crystal & symmetry & system & expt. & functional & remark & result \\
\hline
La4Ba2As3O2 & I4/mmm & - & - & r2SCAN+rVV10 & - & reflectance (λ = 450 nm) 34 %; reflectance (λ = 550 nm) 25 %; reflectance (λ = 633 nm) 21 %; reflectance (λ = 650 nm) 20 % \\
PdCuS2 & Pmna & - & - & DFT-r2SCAN & - & formation energy from the elements -0.34 eV per atom \\
NiNb2P & P21/m & - & - & DFT-r2SCAN & - & unscreened Drude plasma energy 3.37 eV; lowest unscreened intraband plasma energy over electric-field directions 2.80 eV; ħω of the lowest plasmon 20.33 eV; solar absorptivity of the opaque material 45 %; daylight transmittance of a 10 nm film 20 %; hyperbolic spectral bandwidth Δ(ħω) 0.00 eV \\
B4P3As & P3m1 & under +3.6% shear between [11-20] and [1-100] & - & GLLB-SC & - & calculated minimum direct energy gap 2.317 eV \\
Al2Ga2In2SbAs5 & P1 & - & - & DFT-r2SCAN & - & directional harmonic mean hole mass ⟨1/mh*⟩⁻¹ 0.145 mₑ; maximum zone-centre vibrational frequency of the computational cell 355.2 1/cm; formation energy referenced to the Cc phases of InGaAlAs3 and InGaAlSb3 7.799 meV per atom \\
VInNa2F8 & Cmmm & - & - & DFT-HSE06 & - & maximum magnitude of the atomic-sphere moment μ(V) 1.51 μ_B \\
CaPd3Sn & Cmcm & - & - & DFT-r2SCAN & - & D(EF) with spin-orbit interaction 0.46 per eV per atom \\
Zn2WMoO6 & P21/c & - & - & r2SCAN+U & - & μ0M 0.43 T \\
Pt4HfScGe2 & Amm2 & - & - & DFT-r2SCAN & - & formation energy from the elements -0.98 eV per atom \\
K5Te3 & I4/m & - & - & r2SCAN+rVV10 & - & per-axis rms displacement of K atoms from equilibrium at 298 K 0.161 Å; per-axis rms displacement of Te atoms from equilibrium at 298 K 0.141 Å \\
magnesium indium telluride & I-4 & - & - & r2SCAN+rVV10 & - & main component Vzz of the EFG tensor at Mg -0.092 ×10²¹ V/m²; ηQ(Mg) 0.00; Mg NQCC (absolute value) 0.445 MHz; highest pure quadrupole resonance frequency of magnesium 0.133 MHz; main component Vzz of the EFG tensor at Te -30.8 ×10²¹ V/m²; ηQ(Te) 0.60 \\
Ni6TiGe & P4/mmm & - & - & WC & - & formation energy from the elements -0.41 eV per atom \\
AgSc5S8 & F-43m & - & - & TPSS & - & calculated minimum direct energy gap 1.530 eV \\
Ni4CoTi5 & P4/mmm & - & - & DFT-r2SCAN & - & Im ε_inter at ħω = 3 eV 22; Im ε_inter at ħω = 5 eV 11 \\
Zn5Te4S & Imm2 & - & - & r2SCAN with spin–orbit coupling & - & intrinsic thermopower at 900 K with a scattering rate proportional to the density of states -727 uV/K \\
Cs3Sr2Br2Cl5 & I4/mmm & - & - & DFT-HSE06 & - & calculated smallest valence-to-conduction band separation at the same k-point 5.87 eV; calculated Eg (with SOC) 5.71 eV; calculated minimum direct band gap with spin-orbit coupling 5.71 eV \\
SrSb2O6 (11-20) with a HfS2 (0001) overlayer & - & - & - & r2SCAN+rVV10 & - & work of interfacial separation 0.28 J/m²; shortest film–substrate distance 2.90 Å; interface dipole potential step ΔV -0.12 eV \\
Au4Sb2Te3 & C2/m & - & - & r2SCAN+rVV10 & - & reflectance (λ = 450 nm) 77 %; reflectance (λ = 550 nm) 79 %; reflectance (λ = 633 nm) 80 %; reflectance (λ = 650 nm) 80 % \\
Rh9CoV2 & P4/mmm & - & - & DFT-r2SCAN & - & average Bader volume per V atom 9.0 Å³; average Bader volume per Co atom 10.4 Å³; average Bader volume per Rh atom 14.7 Å³ \\
TiCr2BiO8 & Cmmm & - & - & r2SCAN+U & - & Bi 6s PDOS per atom integrated over occupied states 1.0; barycentre of the filled part of the Bi 6s band referenced to the Fermi energy -9.94 eV; Bi 6p PDOS per atom integrated over occupied states 1.0; barycentre of the filled part of the Bi 6p band referenced to the Fermi energy -5.33 eV; Cr 3d PDOS per atom integrated over occupied states 4.0; barycentre of the filled part of the Cr 3d band referenced to the Fermi energy -2.80 eV \\
defect chalcopyrite zinc aluminum telluride & - & - & - & GW (G0W0@r2SCAN) & - & calculated VBM–CBM gap 2.94 eV \\
ordered In0.5Ga1.5O3 & Cm & - & - & DFT-r2SCAN & - & magnetic moment 0.00 μB per atom \\
NiBrCl2 & P-1 & - & - & r2SCAN+U+rVV10 & - & magnetic moment 0.50 μB per atom \\
MgAu5Al & P4/mmm & - & - & DFT-r2SCAN & - & main component Vzz of the EFG tensor at Mg 0.02 ×10²¹ V/m²; main component Vzz of the EFG tensor at Al 1.09 ×10²¹ V/m²; ηQ(Al) 0.00; Al NQCC (absolute value) 3.85 MHz; highest pure quadrupole resonance frequency of aluminum 1.15 MHz \\
Ag2AsOF5 & Imm2 & (001) in-plane biaxial strain of +2% & - & SevenNet-l3i5 (machine-learned potential) & - & average volume per atom 18.8 A^3/atom \\
hcp elemental silver & - & (10-11) face, film 8.8 angstroms in thickness & - & DFT-r2SCAN & - & average nearest-neighbor distance ⟨dNN⟩ 2.864 Å; film thickness measured between the outermost atomic centers 6.893 Å; minimum atomic pair distance r_min 2.851 Å \\
ScAl3N4 (010) [wurtzite (11-20)] with a TaN (10-10) [P-62m] overlayer & - & - & - & r2SCAN+rVV10 & this method failed a lab check: work of separation & work of interfacial separation 3.23 J/m² \\
AgPt2Zr & I4/mmm & - & - & DFT-r2SCAN & - & formation energy from the elements -0.80 eV per atom \\
Th3P4-type U3Sb4 & - & - & ordered moment = 1.72 μB (Th3P4 type, for U, U1-4 sites, net moment along [001]) & DFT-PBEsol & - & maximum site-projected spin moment 1.854 μ_B \\
P-4m2 AlGaAs2(001) [zincblende (100)] on I4/mcm AgAuF4(100) & - & - & - & r2SCAN+rVV10 with HSE06 band edges & - & ΔEv (AlGaAs2 relative to AgAuF4) 1.60 eV \\
Bi4GeTe7 & P-3m1 & (0001) face, Te termination above Bi, Te and Bi, from the bulk band edges & - & DFT-HSE06 & - & conduction band minimum below the vacuum level 4.27 eV \\
CoMn2B2 & Cmmm & j: 1.2, double counting: fixed, bands: r2scan, kelvin: 600, wavelength: 5000 & - & r2SCAN+DMFT at 600 K with J = 1.2 eV and a fixed double counting & - & paramagnetic gap from the DMFT optics calculation 0.0 eV; 5000 nm optical reflectivity within DMFT 80 %; optical absorption coefficient α at λ = 5000 nm (DMFT) 23.1 per μm; conductivity spectral weight from 0 to 0.5 eV in DMFT, normalised to its band-theory value 49 %; DMFT solar absorptance of a flat metal surface 40.6 %; visible light transmittance of a 10 nm metal film (DMFT) 23 % \\